Simulation summary

Calculations on Th6Mn23-type Lu6Fe23 (Fm-3m) with DFT-r2SCAN yield a convex hull distance ΔE_hull of 0.0 meV per atom, an atomization energy per atom of 4.67 eV per atom, a Fermi-level density of states of 0.33 per eV per atom, a bare electronic specific heat coefficient γ of 22.6 mJ/(mol K²) and a ρ of 9.12 g/cm^3.
Calculations on Y2RhAl (P21/m) with DFT-r2SCAN yield a convex hull distance ΔE_hull of 70 meV per atom, an atomization energy per atom of 4.99 eV per atom, a Fermi-level density of states of 0.80 per eV per atom, a bare electronic specific heat coefficient γ of 7.52 mJ/(mol K²) and a ρ of 5.46 g/cm^3.
Calculations on LaPt3Sn (P4mm) with DFT-r2SCAN yield a convex hull distance ΔE_hull of 45 meV per atom, an atomization energy per atom of 5.77 eV per atom, a Fermi-level density of states of 0.38 per eV per atom, a bare electronic specific heat coefficient γ of 4.50 mJ/(mol K²), a ρ of 13.06 g/cm^3 and a ΔEf with SOC of -0.885 eV per atom.
Calculations on hexagonal Ga₉InZn₂ (P6/mmm, no. 191) with DFT-r2SCAN yield a convex hull distance ΔE_hull of 143 meV per atom, an atomization energy per atom of 2.43 eV per atom, a Fermi-level density of states of 0.35 per eV per atom, a bare electronic specific heat coefficient γ of 10.0 mJ/(mol K²) and a ρ of 6.36 g/cm^3.
With DFT-r2SCAN, we obtain for orthorhombic AgMgScSn (Pmmm, no. 47) a convex hull distance ΔE_hull of 57 meV per atom, an atomization energy per atom of 3.36 eV per atom, a Fermi-level density of states of 0.41 per eV per atom, a bare electronic specific heat coefficient γ of 3.84 mJ/(mol K²), a ρ of 5.95 g/cm^3 and a ΔEf with SOC of -0.396 eV per atom.
Calculations on orthorhombic Ca₄Ga₃Rh (Pmm2, no. 25) with DFT-r2SCAN yield a convex hull distance ΔE_hull of 34 meV per atom, an atomization energy per atom of 3.32 eV per atom, a Fermi-level density of states of 0.55 per eV per atom, a bare electronic specific heat coefficient γ of 10.48 mJ/(mol K²) and a ρ of 3.89 g/cm^3.
With DFT-r2SCAN, we obtain for Mg5AuIn2 (Pbam) a convex hull distance ΔE_hull of 39 meV per atom, an atomization energy per atom of 2.34 eV per atom, a Fermi-level density of states of 0.35 per eV per atom, a bare electronic specific heat coefficient γ of 6.56 mJ/(mol K²), a ρ of 5.37 g/cm^3 and a ΔEf with SOC of -0.251 eV per atom.
Calculations on hexagonal B₂HoIr₃ (P6/mmm, no. 191) with DFT-r2SCAN (remark: 4f levels left out) yield a convex hull distance ΔE_hull of 3 meV per atom, a Fermi-level density of states of 0.28 per eV per atom, a bare electronic specific heat coefficient γ of 3.90 mJ/(mol K²), a ρ of 15.91 g/cm^3 and a ΔEf with SOC of -0.752 eV per atom.
With DFT-r2SCAN, we obtain for orthorhombic CuO₅PdSr₂ (Cmc2₁, no. 36) a convex hull distance ΔE_hull of 100 meV per atom, an atomization energy per atom of 4.57 eV per atom, a Fermi-level density of states of 0.12 per eV per atom, a bare electronic specific heat coefficient γ of 2.52 mJ/(mol K²) and a ρ of 6.02 g/cm^3.
With DFT-r2SCAN, we obtain for cubic Mg₇Zr (Fm-3m, no. 225) a convex hull distance ΔE_hull of 53 meV per atom, an atomization energy per atom of 2.16 eV per atom, a Fermi-level density of states of 0.58 per eV per atom, a bare electronic specific heat coefficient γ of 10.88 mJ/(mol K²) and a ρ of 2.40 g/cm^3.
Calculations on rhombohedral GaRu₄Ti₃ (R-3m, no. 166) with DFT-r2SCAN yield a convex hull distance ΔE_hull of 0.0 meV per atom, an atomization energy per atom of 6.04 eV per atom, a Fermi-level density of states of 0.56 per eV per atom, a bare electronic specific heat coefficient γ of 10.56 mJ/(mol K²) and a ρ of 9.07 g/cm^3.
Calculations on rhombohedral Au₂Ca₃Pt₇ (R-3m, no. 166) with DFT-r2SCAN yield a convex hull distance ΔE_hull of 0.0 meV per atom, an atomization energy per atom of 5.20 eV per atom, a Fermi-level density of states of 0.62 per eV per atom, a bare electronic specific heat coefficient γ of 17.5 mJ/(mol K²), a ρ of 13.81 g/cm^3 and a ΔEf with SOC of -0.779 eV per atom.
Calculations on monoclinic FeKS₃Ta (P2₁/m, no. 11) with DFT-r2SCAN yield a convex hull distance ΔE_hull of 17 meV per atom, an atomization energy per atom of 4.88 eV per atom, a Fermi-level density of states of 0.04 per eV per atom, a bare electronic specific heat coefficient γ of 0.54 mJ/(mol K²), a ρ of 5.01 g/cm^3 and a ΔEf with SOC of -1.153 eV per atom.
With DFT-r2SCAN, we obtain for orthorhombic CuFeNi₂ (Pmmm, no. 47) a convex hull distance ΔE_hull of 51 meV per atom, an atomization energy per atom of 4.51 eV per atom, a Fermi-level density of states of 0.52 per eV per atom, a bare electronic specific heat coefficient γ of 4.92 mJ/(mol K²) and a ρ of 8.87 g/cm^3.
With DFT-r2SCAN, we obtain for D019 Co₃Cr (P6₃/mmc, no. 194) a convex hull distance ΔE_hull of 140 meV per atom, an atomization energy per atom of 4.28 eV per atom, a Fermi-level density of states of 0.54 per eV per atom, a bare electronic specific heat coefficient γ of 5.12 mJ/(mol K²) and a ρ of 8.57 g/cm^3.
With DFT-r2SCAN, we obtain for Nb2VIr9 (P4/mmm) a convex hull distance ΔE_hull of 20 meV per atom, an atomization energy per atom of 7.43 eV per atom, a Fermi-level density of states of 0.34 per eV per atom, a bare electronic specific heat coefficient γ of 9.7 mJ/(mol K²), a ρ of 18.78 g/cm^3 and a ΔEf with SOC of -0.619 eV per atom.
With DFT-r2SCAN, we obtain for rhombohedral O₁₂PuTl₆ (R-3, no. 148) a convex hull distance ΔE_hull of 37 meV per atom, an atomization energy per atom of 3.77 eV per atom, a Fermi-level density of states of 0.08 per eV per atom, a bare electronic specific heat coefficient γ of 3.8 mJ/(mol K²), a ρ of 10.11 g/cm^3 and a ΔEf with SOC of -1.147 eV per atom.
With DFT-r2SCAN, we obtain for tetragonal FeNb₂Rh₉ (P4/mmm, no. 123) a convex hull distance ΔE_hull of 12 meV per atom, an atomization energy per atom of 5.96 eV per atom, a Fermi-level density of states of 0.61 per eV per atom, a bare electronic specific heat coefficient γ of 17.2 mJ/(mol K²) and a ρ of 11.42 g/cm^3.
With DFT-r2SCAN, we obtain for V12WAl3 (Pmmm) a convex hull distance ΔE_hull of 84 meV per atom, an atomization energy per atom of 4.81 eV per atom, a Fermi-level density of states of 1.19 per eV per atom, a bare electronic specific heat coefficient γ of 45.1 mJ/(mol K²), a ρ of 6.60 g/cm^3 and a ΔEf with SOC of -0.136 eV per atom.
With DFT-r2SCAN, we obtain for Pd2Cu2As (C2/c) a convex hull distance ΔE_hull of 50 meV per atom, an atomization energy per atom of 3.95 eV per atom, a Fermi-level density of states of 0.34 per eV per atom, a bare electronic specific heat coefficient γ of 3.95 mJ/(mol K²) and a ρ of 9.93 g/cm^3.
Calculations on ZrPd2Si2 (Cmc21) with DFT-r2SCAN yield a convex hull distance ΔE_hull of 23 meV per atom, an atomization energy per atom of 5.45 eV per atom, a Fermi-level density of states of 0.36 per eV per atom, a bare electronic specific heat coefficient γ of 4.25 mJ/(mol K²) and a ρ of 7.56 g/cm^3.
With DFT-r2SCAN, we obtain for monoclinic La₂Sn₄Zr₃ (P2₁/c, no. 14) a convex hull distance ΔE_hull of 0.0 meV per atom, an atomization energy per atom of 5.00 eV per atom, a Fermi-level density of states of 0.68 per eV per atom, a bare electronic specific heat coefficient γ of 14.40 mJ/(mol K²), a ρ of 7.15 g/cm^3 and a ΔEf with SOC of -0.782 eV per atom.
With DFT-r2SCAN, we obtain for rhombohedral Ca₂PtRh₃ (R-3m, no. 166) a convex hull distance ΔE_hull of 0.0 meV per atom, an atomization energy per atom of 4.99 eV per atom, a Fermi-level density of states of 0.68 per eV per atom, a bare electronic specific heat coefficient γ of 9.60 mJ/(mol K²), a ρ of 9.08 g/cm^3 and a ΔEf with SOC of -0.619 eV per atom.
Calculations on ScMg2Au (Cmcm) with DFT-r2SCAN yield a convex hull distance ΔE_hull of 40 meV per atom, an atomization energy per atom of 3.18 eV per atom, a Fermi-level density of states of 0.63 per eV per atom, a bare electronic specific heat coefficient γ of 5.92 mJ/(mol K²), a ρ of 5.77 g/cm^3 and a ΔEf with SOC of -0.484 eV per atom.